Simulation summary

compound & symmetry & method & result \\
\hline
HfWC2 & P4/mmm & MACE-MPA-0 (machine-learned potential) & volume of the conventional unit cell (4 atoms) 45.37 Å³; volume per atom 11.34 Å³ \\
TaTi$_2$S$_2$Se$_4$ & Cm & HSE06+D3(BJ) & unit cell volume 350.9 Å³; number of atoms in the cell 18 \\